Calculated properties

GeSi3 [P-4m2], -2.4% biaxial strain in the (001) plane | DFT-PBEsol | bulk modulus B0: 99 GPa
ScVNO [R3m] | PET-OMAD-S (machine-learned potential) | bulk modulus B0: 211 GPa
Lu2VAsO8 [I-4m2, tetragonal] | PET-OMAD-S (machine-learned potential) | bulk modulus B0: 109 GPa
Sc3AlN4 [I4/mmm] | PET-OMAD-S (machine-learned potential) | bulk modulus B0: 214 GPa
NaMnCrF6 [P321, trigonal] | r²SCAN+U | bulk modulus B0: 74 GPa
CeScSi [I4/mmm, tetragonal] | DFT-PBE | bulk modulus B0: 62 GPa
BeWO4 [F-43m, cubic] | DFT-r2SCAN | bulk modulus B0: 88 GPa
TiFe [Pm-3m], on the lattice of TiRe | DFT (LDA) | bulk modulus B0: 100 GPa